Calculated properties

PET-OMat-S+D3(BJ) (machine-learned potential) predicts that a two-dimensional crystal of SnPt₃S₄Se₄ (Cm) (1-layer) has an energy of cleavage of 0.46 J/m2.

r2SCAN+D3(BJ) predicts that a two-dimensional crystal of Zr₂VTe₆ (zirconium vanadium telluride) (C2/m) (1-layer) has an energy of cleavage of 0.39 J/m2.

PET-OMAD-S+D3(BJ) (machine-learned potential) gives a two-dimensional crystal of ZrSn₄S₁₀ (zirconium tin sulfide) (C2/m) (1-layer) an energy of cleavage of 0.51 J/m2.

r2SCAN+D3(BJ) gives a sheet of HfSTe (Pm) (1 layer) (remark: doubtful: the cells may differ in a second way, such as a distortion that only some of them made, so their differences needn't come from the stated change) an energy of cleavage of 0.26 J/m2.

HSE06+D3 gives a two-dimensional crystal of PdSnSe₄ (palladium tin selenide) (C2/m) (2 monolayers) an energy of cleavage of 0.32 J/m2.

r2SCAN+D3(BJ) predicts that a two-dimensional crystal of 1T-TiSSe (1-layer) has an energy of cleavage of 0.41 J/m2.

r2SCAN+D3(BJ) gives a sheet of ZrTi3Se8 (R-3m) (1 layer) an energy of cleavage of 0.36 J/m2.

r2SCAN+D3(BJ)-ATM predicts that a two-dimensional crystal of Zr₂TaSnSe₈ (zirconium tantalum tin selenide) (Pm) (2 monolayers) has an energy of cleavage of 0.30 J/m2.